Calculations on ferroelectric LN [R3c, No. 161] with DFT (PBEsol) yield a unit cell volume (hexagonal axes, Z = 6) of 315.2 Å³ and a volume per atom of 10.51 Å³.
With PBE+D3(BJ), we obtain for trigonal WSn₂ReS₈ [P3m1, No. 156] a unit cell volume of 235.2 Å³ and a number of formula units Z of 1.
With PET-OMat-S (machine-learned potential), we obtain for tetragonal Mg₄Ag₅Zn [P4/mmm, No. 123] a cell volume of 180.2 Å³ and a number of formula units Z of 1.
With r²SCAN+D3(BJ), we obtain for monoclinic PdV₂Te₆ [C2/m, No. 12] a unit cell volume of 441.6 Å³, a number of atoms in the cell of 18 and a volume per atom of 24.53 Å³.
With DFT-LDA, we obtain for hexagonal Bi₂CN₂O₂ [P6₃/mmc, No. 194] a conventional cell volume of 216.1 Å³, a number of atoms in the cell of 14 and a volume per atom of 15.43 Å³.
Calculations on monoclinic WCrAs₄ [C2/m, No. 12] with r2SCAN meta-GGA yield a conventional cell volume of 403.9 Å³, a number of atoms in the cell of 24 and a volume per atom of 16.83 Å³.
Calculations on orthorhombic InAl₂N₃ [Cmc2₁, No. 36] with HSEsol yield a unit cell volume of 278.9 Å³ and a number of formula units Z of 4.
Calculations on orthorhombic ordered Cd₀.₅Zn₀.₅Te [Pmc2₁, No. 26] with OFR2 yield a unit cell volume (8 atoms) of 247.2 Å³ and a volume per atom of 30.89 Å³.
With vdW-DF, we obtain for BaLaPd2Sb2 [P-3m1] a volume of the conventional unit cell of 177.3 Å³, a number of atoms in the cell of 6 and a volume per atom of 29.55 Å³.
With r2SCAN meta-GGA, we obtain for orthorhombic Hf₂VCN₂ [Imm2, No. 44] (remark: not the ground state; doubtful) a volume of the conventional unit cell (Z = 2) of 131.5 Å³ and a volume per atom of 10.96 Å³.
Calculations on tetragonal FeCoNi [I4mm, No. 107] with DFT (PBEsol) yield a cell volume V (6 atoms) of 64.02 Å³.
With HSE06+D3, we obtain for Pb2Sb2Te4S [P-3m1] a unit cell volume (9 atoms) of 266.8 Å³.